Simulation summary

Within r2SCAN+rVV10, KCmNb6Cl18 (R3, rhombohedral) is found to have a per-atom electron population of the occupied K(3p) states of 6.0, a VBM-referenced center of mass of the occupied K 3p partial DOS of -14.25 eV, a Cm 6d PDOS per atom integrated over occupied states of 1.6, a Cm 5f PDOS per atom integrated over occupied states of 7.1, an ε_5f − E_VBM (Cm, occupied states) of -3.46 eV and a per-atom electron population of the occupied Nb(4d) states of 3.8.
Within r2SCAN+SOC, the (110) surface of HfSnS3Se (Imm2) (5.2 Å film) is found to have a conduction band minimum below the vacuum level of 4.7 eV.
SrAu4Ga2Sn (R-3m, rhombohedral) was studied in r2SCAN, where its R(450 nm) equals 79 %, its R(550 nm) equals 73 %, its R(633 nm) equals 73 % and its R(650 nm) equals 73 %.
I substituting for Cl (2-fold site) in K2NaIrCl6 (I4/m) (1 in 18) was studied in HSE06, where its calculated largest eigenvalue gap in the neighborhood of the Fermi level equals 3.136 eV and its calculated occupied-unoccupied gap equals 3.136 eV.
Ti3V3Sn2 (R32, rhombohedral) was studied in r2SCAN, where its maximum spin moment within an atomic sphere equals 1.52 μ_B.
Within r2SCAN, ordered LiTa0.5Nb0.5O3 (R3, rhombohedral) is found to have an electron-phonon contribution to the band gap temperature coefficient at 300 K (fixed lattice) of -0.94 meV/K, an electron-phonon zero-point renormalization of the band gap (fixed lattice) of -659 meV and an electron-phonon renormalization of the band gap at 300 K (fixed lattice) of -819 meV.
A substitutional Ta impurity at the Zr site (Ta_Zr) in SrZrF6 (Cmme, orthorhombic) was studied in r2SCAN with HSE06 band edges, where its spectral width of the emission at T = 300 K (h⁺ capture, initial q = 0) equals 0.80 eV.
Within r2SCAN, Sr6NiGa (Amm2, orthorhombic) is found to have a volume per atom of 43 Å3/atom.
Fe2HBr6 (P-1, triclinic) was studied in r2SCAN+U+rVV10, where its formation energy relative to the convex hull equals 88 meV per atom and its crystal density equals 3.83 g/cm3.
Within r2SCAN+rVV10, TlLuS2 (P6_3/mmc, hexagonal) is found to have a formation energy relative to the convex hull of 0.0 meV per atom, an E_coh of 4.96 eV atom⁻¹, a crystal density of 7.51 g/cm3 and a ΔHf (incl. SOC) of -1.650 eV atom⁻¹.
Fe3InGe2 (P6/mmm) was studied in r2SCAN, where its average Bader charge of Fe equals 0.08 e, its average Bader charge of In equals 0.26 e and its average Bader charge of Ge equals -0.25 e.
Within MACE-MPA-0 (machine-learned potential), ZnAsP (P3m1, trigonal) is found to have a softest optical mode frequency at q = 0 (negative if unstable) of 84.10 cm^-1.